Computed values

intermetallic LiPd2In [Fm-3m, cubic] was studied in PBEsol+DMFT, where its electronic heat capacity coefficient γ equals 3.272 mJ/(mol K²).